Computed values

Cu2HgSiSe3S (Cm)
functional: r2SCAN+rVV10
net magnetic moment: 0.00 μB per formula unit

Ni5Rh4 (I4/mmm)
functional: LDA
remark: the magnetic order is undecided
magnetic moment per formula unit: 2.99 μB

GdInCl6 (C2/c)
functional: r2SCAN+D3(BJ)
remark: another spin order may be lower
total spin moment: 7.00 μB per formula unit

MnSiO3 (P21/c)
functional: revPBE+D3
remark: D3 may have made this false; in its own antiferromagnetic order
net magnetic moment: 0.00 μB per formula unit

CsLi2PbCl5 (P4/mmm)
functional: r2SCAN+rVV10
magnetic moment: 0.00 μB/formula unit

Bi2IrSe5 (P2/m)
functional: r2SCAN+rVV10
total spin moment: 0.00 μB/formula unit

Y5Pt (C2/m)
functional: r2SCAN
net magnetic moment: 1.0 μB per formula unit

Ni5Mn2O8 (Immm)
functional: r2SCAN+U
total magnetic moment: 6.0 μB per formula unit

CeAu2Si2 (I4/mmm)
functional: PBEsol
remark: other calculations of this phase find no net moment
magnetic moment: 0.59 μB per formula unit

MgAu2RhO4 (P2/m)
functional: PBEsol
total spin moment: 0.00 μB per formula unit

ErIrSi (Pnma)
functional: r2SCAN
remark: 4f moments left out
magnetic moment per formula unit: 0.00 μB

CoCuC8N12 (Cmmm)
functional: HSEsol
remark: not the ground state; doubtful
M_tot per f.u.: 0.01 Bohr magnetons

K3SrF5 (P-6m2)
functional: r2SCAN
magnetic moment: 0.00 μB/formula unit

Ba3Sc2WO9 (P-3m1)
functional: r2SCAN
magnetic moment: 0.00 μB per formula unit

Ba3Gd2MoO9 (C2/c)
functional: r2SCAN
net magnetic moment: 0.00 μB per formula unit

Bi3SICl2 (C2/m)
functional: r2SCAN+rVV10
net magnetic moment: 0.00 μB per formula unit

BaSrCd4 (Imm2)
functional: r2SCAN
net magnetic moment: 0.00 μB/formula unit

Zr2Ga (I4/mcm)
functional: revPBE+D3
M_tot per f.u.: 0.00 Bohr magnetons

VIrCoGa (F-43m)
functional: LDA
total spin moment: 1.92 μB/formula unit

BiCrTeO6 (P312)
functional: r2SCAN
magnetic moment per formula unit: 0.00 μB

SrB2S4 (R-3)
functional: r2SCAN
total magnetic moment: 0.00 μB per formula unit

monoclinic NaNiO2
functional: PBEsol
remark: other calculations of this phase find no net moment
magnetic moment per formula unit: 1.00 μB

PdGaO2 (P63/mmc)
functional: r2SCAN
net moment: 0.00 μB/formula unit

Eu2SnTiO6 (P4/mmm)
functional: LDA
remark: another spin order may be lower
total spin moment per formula unit: 13.74 μB